Computed values

## orthorhombic ordered Zr0.5Ti0.5Si0.5Ge0.5 (space group No. 25), 2 + 2 superlattice
PBEsol results
average distance d_avg from Si to the 12 nearest atoms: 2.855 angstrom